Computed values

r²SCAN with HSE06 band edges predicts that Mg2TiO4 (P4122) (remark: only lower bounds) has a p type limit above valence band of 2.16 eV and a n type limit below conduction band of 0.12 eV.

r²SCAN with HSE06 band edges predicts that TiO2(B) (C2/m) has a p type limit above valence band of 1.67 eV and a n type limit below conduction band of -0.53 eV.

r²SCAN with HSE06 band edges gives Ca2BiO2(AsO4) (Cmc2_1) a p type limit above valence band of 0.66 eV.

r²SCAN with HSE06 band edges predicts that BiAsO4 (P21/c) has a p type limit above valence band of 1.63 eV.

r²SCAN with HSE06 band edges predicts that MgZn7Se8 (F-43m) has a p type limit above valence band of -0.29 eV and a n type limit below conduction band of -0.15 eV.

r²SCAN with HSE06 band edges gives Na3As-type Li3P a p type limit above valence band of -0.12 eV and a n type limit below conduction band of -1.02 eV.

r²SCAN with HSE06 band edges predicts that monoclinic NaSbS2 (C2/c) has a p type limit above valence band of -0.26 eV and a n type limit below conduction band of 0.55 eV.

r²SCAN+rVV10 with HSE06 band edges predicts that BaLaAgSe2S (Cmcm) has a p type limit above valence band of -0.05 eV and a n type limit below conduction band of 0.62 eV.

r²SCAN with HSE06 band edges predicts that Sr3Sc2O6 (I4/mmm) (remark: only lower bounds) has a p type limit above valence band of 0.43 eV and a n type limit below conduction band of -0.08 eV.

r²SCAN+rVV10 with HSE06 band edges predicts that Sb4(P2Se6)3 (P2_1/c) has a p type limit above valence band of 0.54 eV.

r²SCAN+rVV10 with HSE06 band edges gives InAsS3 (Pnma) a p type limit above valence band of 0.63 eV and a n type limit below conduction band of -0.06 eV.